DFT results

formula  symmetry  method  remark  result
CdCsAs  P-6m2  r2SCAN+rVV10  -  volume of the unit cell 102.7 Å³; number of atoms in the cell 3; volume per atom 34.23 Å³
Al12O17  P6_3/mmc  HSE06  -  cell volume V (Z = 2) 615.4 Å³
Rb2CeCu2Se4  C2/m  r2SCAN+rVV10  -  cell volume (Z = 2) 468.5 Å³
NiSrSiN  P4/nmm  SevenNet-0 (machine-learned potential)  doubtful: it relaxed to a cell whose proportions differ from the given one's by over 8%  unit cell volume 126.4 Å³; number of atoms in the cell 8; volume per atom 15.79 Å³
Sb2RuCoO6  P4mm  rev-vdW-DF2  -  volume of the conventional unit cell 128.5 Å³; number of formula units Z 1; volume per atom 12.85 Å³
MoWTaSi6  I4mm  PBEsol  -  unit cell volume (Z = 2) 245.8 Å³
MoTa  Cmmm  PBEsol  -  cell volume 65.40 Å³; number of formula units Z 2
DyOF  R-3m  r2SCAN  -  unit cell volume (hexagonal axes) 234.2 Å³; number of atoms in the cell 18
SnGaMg2  P4/mmm  r2SCAN  -  unit cell volume (4 atoms) 84.12 Å³; volume per atom 21.03 Å³
RhSbTe  Pmn2_1  PBEsol  -  volume of the conventional unit cell (6 atoms) 135.4 Å³
Cs2Rb3NpS6  C2/m  r2SCAN+rVV10  -  volume of the conventional unit cell (Z = 2) 805.4 Å³
V2Ca3Na2F12  Cm  r2SCAN+U  -  volume of the unit cell (Z = 2) 522.5 Å³; volume per atom 13.75 Å³
tetragonal perovskite cesium strontium chloride  -  MS1  -  unit cell volume 366.9 Å³; number of atoms in the cell 10
V4SnLi3O12  P1  r2SCAN+U  -  volume of the conventional unit cell (Z = 1) 198.2 Å³; volume per atom 9.910 Å³
K3Mn4Co4As7  P4/mmm  r2SCAN  -  volume of the conventional unit cell 367.7 Å³; number of atoms in the cell 18
CSi2  P3m1  rev-vdW-DF2  -  unit-cell volume (Z = 4) 155.4 Å³